First-principles data

formula  space group  functional  result
Hf₃TiBi₄ intermetallic  Pmmn  rVV10  unit cell volume 436.3 Å³; number of formula units Z 2; volume per atom 27.27 Å³
GdCuSnSe₃ (gadolinium copper tin selenide)  Cmcm  r²SCAN  unit cell volume 579.8 Å³; number of atoms in the cell 24; volume per atom 24.16 Å³
CsZnP (cesium zinc phosphide)  P4/nmm  r2SCAN+rVV10  unit cell volume 154.7 Å³; number of formula units Z 2
Mg2WPt3  P4/mmm  r²SCAN  unit cell volume 92.57 Å³; number of atoms in the cell 6; volume per atom 15.43 Å³
PbTiS4  Cmmm  PBEsol  unit cell volume 269.4 Å³; number of atoms in the cell 12
Fe3Ni  P42/mmc  r²SCAN  unit cell volume (16 atoms) 185.6 Å³
C54 TiSi₂  -  r²SCAN  unit cell volume 336.0 Å³; number of atoms in the cell 24
LaLuS₃ (lanthanum lutetium sulfide)  Cmcm  rev-vdW-DF2  unit cell volume 466.5 Å³; number of formula units Z 4; volume per atom 23.33 Å³
KEu₂MoO₆ (potassium europium molybdenum oxide)  C2/m  r²SCAN  unit cell volume (Z = 4) 598.8 Å³
Ti3Co3Ge2Si  P-6  r²SCAN  unit cell volume 119.0 Å³; number of formula units Z 1; volume per atom 13.22 Å³
ordered MnSe₀.₇₅Te₀.₂₅  Amm2  PBE+D3(BJ)  unit cell volume (16 atoms) 302.3 Å³
In3Ga3Sb4As2  P3m1  PBEsol  unit cell volume (12 atoms) 353.8 Å³